Calculated properties

With LAK, we obtain for Mo (space group Im-3m) a magnetization M of 0.00 Bohr magnetons per atom. Calculations on potassium tetrafluorocuprate(II) (space group I4/mmm) with r2SCAN+U yield a magnetization M of 0.00 Bohr magnetons per atom. Calculations on FrUCl6 (space group R-3m) with r2SCAN+U yield a magnetization M of 0.00 Bohr magnetons per atom. Calculations on FeRh2In (space group P4/mmm) (-3% uniaxial strain along [100]) with DFT (r2SCAN) yield a magnetization M of 1.15 Bohr magnetons per atom. With MS1, we obtain for Cr₄Cu₂CN (space group Pmm2) (remark: doubtful) a magnetization M of 0.55 Bohr magnetons per atom. Calculations on FeRh₂O₄ (space group I4₁/amd) with r2SCAN+U yield a magnetization M of 0.00 Bohr magnetons per atom. Calculations on silicon monosulfide (space group Pnma) with r2SCAN+rVV10 yield a magnetization M of 0.00 Bohr magnetons per atom. With DFT (r2SCAN), we obtain for Mn₂VSn (space group Fm-3m) a magnetization M of 1.25 Bohr magnetons per atom.